Computed values

compound  method  barrier height for electrons going from CdTe to Hg<sub>0.5</sub>Mg<sub>0.5</sub>Te [eV]  barrier height for holes going from CdTe to Hg<sub>0.5</sub>Mg<sub>0.5</sub>Te [eV]  theoretical E<sub>g</sub>(CdTe) [eV]  theoretical E<sub>g</sub>(Hg<sub>0.5</sub>Mg<sub>0.5</sub>Te) [eV]
CdTe/Hg<sub>x</sub>Mg<sub>1−x</sub>Te (x = 0.5) interface, (001) orientation, at the in-plane lattice constant of CdTe  HSE06 + spin-orbit coupling  -0.151  0.049  1.266  1.164